Simulation summary

Formula, Method, Remark, Result
film of epitaxial Pr2O3 on Si(111), r²SCAN with dielectric-dependent hybrid r²SCAN band edges, this method failed its lab check; 4f levels left out, VBM of the semiconductor relative to the insulator 2.31 eV; internal photoemission barrier 3.80 eV
MgPt on amorphous SiO2, r²SCAN with HSE06 band edges, a learned potential made the glass; doubtful, hole injection barrier 5.82 eV